Computed values

MACE-MPA-0 (machine-learned potential) run on beta-Li3N in P6_3/mmc finished: volume of the unit cell = 68.49 Å³, number of atoms in the cell = 8
PBE+D3(BJ) run on V2PAsS6 in Cm finished: conventional cell volume = 385.7 Å³, number of atoms in the cell = 20
LDA run on PbTe in Fm-3m finished: unit cell volume = 259.8 Å³, number of atoms in the cell = 8, volume per atom = 32.47 Å³
r2SCAN run on PdAgKF6 in P312 finished: unit cell volume (Z = 1) = 156.1 Å³, volume per atom = 17.34 Å³
r2SCAN+rVV10 run on CrBe2ZnN4 in I-4 finished: unit cell volume = 144.8 Å³, number of formula units Z = 2, volume per atom = 9.050 Å³
PBE+D3 run on Ni2MnGa in Fm-3m finished: conventional cell volume (Z = 4) = 189.0 Å³
OFR2 run on Pt4V3Hf in I4mm finished: volume of the conventional unit cell = 243.4 Å³, number of atoms in the cell = 16, volume per atom = 15.21 Å³
r2SCAN run on NiBeF6 in P-1 finished: unit-cell volume (Z = 2) = 175.0 Å³
PBEsol run on Be2ZnS3 in Cc finished: conventional cell volume = 378.7 Å³, number of formula units Z = 4, volume per atom = 15.78 Å³
r2SCAN run on Ga9Cu4Mn2 in P-3m1 finished: volume of the conventional unit cell (Z = 1) = 225.4 Å³
PBE run on cubic PdSe2 finished: unit cell volume (12 atoms) = 246.2 Å³, volume per atom = 20.52 Å³
PBE run on GaLiAsCl in I2_12_12_1 finished: volume of the conventional unit cell = 377.6 Å³, number of formula units Z = 4
MACE-MPA-0 (machine-learned potential) run on Nb2PtCo3 in R-3m finished: conventional cell volume (hexagonal axes) = 247.6 Å³, number of atoms in the cell = 18
HSEsol run on ZnCs2Ge3Te8 in P2_12_12_1 finished: volume of the unit cell (56 atoms) = 2008 Å³
r2SCAN run on antiperovskite Rb3AuO in Pm-3m finished: volume of the unit cell (5 atoms) = 166.9 Å³
r2SCAN run on CoTa2 in I4/mcm finished: unit-cell volume = 183.5 Å³, number of formula units Z = 4
PET-MAD-S 1.6 (machine-learned potential) run on AlGa2InP4 in Amm2 finished: volume of the unit cell = 690.7 Å³, number of formula units Z = 4
r2SCAN+rVV10 run on Ba2CaB2O6 in C2/m finished: volume of the unit cell = 299.6 Å³, number of atoms in the cell = 22
LDA run on NbTaCl6Br2 in C2 finished: conventional cell volume (20 atoms) = 447.5 Å³
r2SCAN run on CaCs2H4 in I4/mmm finished: conventional cell volume (14 atoms) = 328.4 Å³
GFN1-xTB (tight binding) run on Cu2ClBr in R-3m finished: cell volume V (hexagonal axes, 12 atoms) = 219.0 Å³, volume per atom = 18.25 Å³
PBEsol run on beta-RuP4 finished: cell volume V (Z = 3) = 229.8 Å³, volume per atom = 15.32 Å³
r2SCAN run on TiCr2Ir3 in I41/amd finished: unit cell volume (24 atoms) = 337.4 Å³
PET-OMat-S (machine-learned potential) run on CuBaSi in P6_3/mmc finished: unit cell volume (Z = 2) = 152.4 Å³
PBEsol run on gamma-AgI finished: unit-cell volume = 268.1 Å³, number of atoms in the cell = 8, volume per atom = 33.51 Å³
optB86b-vdW run on SbTeSe in C2/m finished: cell volume V = 360.8 Å³, number of formula units Z = 4, volume per atom = 30.07 Å³
WC run on YCu2Ga2 in I4/mmm finished: unit cell volume = 167.2 Å³, number of atoms in the cell = 10
PET-MAD-S 1.6 (machine-learned potential) run on ZnBe3O4 in I-42m finished: unit-cell volume (16 atoms) = 126.8 Å³
r2SCAN run on B2 RuSc in Pm-3m finished: cell volume (Z = 1) = 32.66 Å³
r2SCAN+U run on Cs3NiO4 in P-1 finished: volume of the unit cell (Z = 2) = 371.5 Å³, volume per atom = 23.22 Å³
PBE run on Ir2Hf2GeTe in P-4m2 finished: unit cell volume = 122.3 Å³, number of formula units Z = 1
r2SCAN run on ZnIn2GeN4 in Pm finished: volume of the conventional unit cell (Z = 1) = 108.6 Å³, volume per atom = 13.57 Å³